La2Sb (P4/nmm, No. 129), (101)-oriented surface, 8.2 Å thin film by DFT-LDA => work function 2.57 eV